RbLiAg2Te2 [P-3m1] by optB88-vdW => cell volume V 169.0 Å³, number of formula units Z 1